{"compound": "Pt₄Zn", "space_group": "I4/m, #87", "method": "r2SCAN", "bare conduction-electron plasma energy Ep [eV]": 3.51, "minimum principal-axis bare plasma energy ħω_p,min [eV]": 3.28, "−ε1/ε2 at 633 nm": 0.27, "opaque-surface solar absorptance α_sol [%]": 33, "light transmittance τv of a 10 nm layer [%]": 12, "bandwidth of hyperbolic dispersion [eV]": 0.00}
{"compound": "Y2BiO2", "space_group": "I4/mmm", "method": "r2SCAN, for its lowest face", "E_surf [J/m2]": 0.84, "WF [eV]": 3.57}
{"compound": "C₁₃H₁₂MnN₈", "space_group": "P1̄, #2", "method": "r2SCAN+rVV10 shifted to the HSE06 gap", "principal refractive index at 589 nm (43° from a)": 1.61, "n (λ = 589 nm, E at 46° to b)": 2.12, "n (λ = 589 nm, E at 49° to b)": 2.23}
{"compound": "RhPTe", "space_group": "P2₁3, #198", "system": "600 K", "method": "r2SCAN", "median mean free path of heat carriers [nm]": 76, "median heat-carrier speed [km s⁻¹]": 3.1, "median lifetime of heat-carrying phonons [ps]": 22}
{"compound": "a-Ta₂O₅-MgO-HfO₂ (37 mol% Ta₂O₅ and 12.3 mol% HfO₂, balance MgO)", "method": "r2SCAN with HSE06's shift", "remark": "a learned potential made the glass", "calculated Tauc optical gap [eV]": 4.803, "index of refraction (n) for 633 nm light": 2.010}
{"compound": "Al₄N₃P", "space_group": "P4̄3m, #215", "method": "PBEsol", "remark": "without LO-TO splitting", "highest phonon wavenumber at q = 0 (without LO–TO splitting) [cm⁻¹]": 566}
{"compound": "Fm-3m CaF2(111) on P63mc ZnS(0001)A [4H polytype]", "method": "r2SCAN+rVV10", "interfacial dipole [eV]": -0.97}
{"compound": "CuAl2-type Ta₂Ni", "method": "PET-OMat-S (machine-learned potential)", "frequency of the lowest Γ-point optical mode (negative values denote imaginary frequencies) [cm⁻¹]": 95.95}